r²SCAN predicts that Ti3Mo2Co (space group P4/mmm) has a unit-cell volume (Z = 1) of 89.47 Å³.
GGA-PBEsol predicts that Li2SOH2 (space group Pmn21) has a unit-cell volume (12 atoms) of 129.0 Å³.
r²SCAN gives Ti3AlC4 (space group Pm-3m) a unit-cell volume of 80.32 Å³ and a number of formula units Z of 1.
r²SCAN gives MgHf2N3 (space group Pnma) a unit-cell volume (24 atoms) of 268.8 Å³.
vdW-DF gives SiSe (space group F-43m) a unit-cell volume of 255.8 Å³, a number of formula units Z of 4 and a volume per atom of 31.97 Å³.
PET-MAD-S 1.6 (machine-learned potential) predicts that Sn2Cd2SeTe3 (space group I4/mmm) has a unit-cell volume of 462.7 Å³ and a number of atoms in the cell of 16.
GGA-PBEsol predicts that Ti4NbVSi4 (space group P4/m) has a unit-cell volume (Z = 1) of 146.1 Å³ and a volume per atom of 14.61 Å³.
r²SCAN gives beta-Zn2P2O7 a unit-cell volume of 236.5 Å³ and a number of atoms in the cell of 22.
r²SCAN+D3(BJ)-ATM predicts that Sr2HfSnO6 (space group C2/m) has a unit-cell volume of 267.7 Å³, a number of formula units Z of 2 and a volume per atom of 13.39 Å³.
r²SCAN predicts that NbNi2Si2 (space group I4/mmm) has a unit-cell volume (Z = 2) of 127.6 Å³.
r²SCANh gives Bi15ScZr8O40 (space group P1) a unit-cell volume of 849.3 Å³, a number of formula units Z of 1 and a volume per atom of 13.27 Å³.
r²SCAN+rVV10 gives SnMoS3Se (space group P3m1) a unit-cell volume (6 atoms) of 128.1 Å³ and a volume per atom of 21.36 Å³.